First-principles data

With r²SCAN, we obtain for Cu7Ag (space group Cmmm) a plasma frequency of 8.39 eV, a rms Fermi velocity of 10.8 ×10⁵ m/s, a resistivity times mean free path of 7.76 ×10⁻¹⁶ Ω m², a lowest plasma frequency of 8.25 eV, a highest plasma frequency of 8.47 eV and a resistivity times mean free path along best axis of 7.46 ×10⁻¹⁶ Ω m². Calculations on CrPd3 (space group I4/mmm) with r²SCAN yield a plasma frequency of 4.58 eV, a rms Fermi velocity of 3.45 ×10⁵ m/s, a resistivity times mean free path of 9.31 ×10⁻¹⁶ Ω m², a lowest plasma frequency of 4.05 eV, a highest plasma frequency of 4.82 eV and a resistivity times mean free path along best axis of 8.33 ×10⁻¹⁶ Ω m². Calculations on CaSn3 (space group Pm-3m) with r²SCAN yield a plasma frequency of 5.04 eV, a rms Fermi velocity of 9.67 ×10⁵ m/s and a resistivity times mean free path of 20.3 ×10⁻¹⁶ Ω m². Calculations on ZrTa5Nb4 (space group P4/mmm) with r²SCAN yield a plasma frequency of 6.24 eV, a rms Fermi velocity of 4.65 ×10⁵ m/s, a resistivity times mean free path of 6.21 ×10⁻¹⁶ Ω m², a lowest plasma frequency of 4.21 eV, a highest plasma frequency of 7.04 eV and a resistivity times mean free path along best axis of 4.84 ×10⁻¹⁶ Ω m².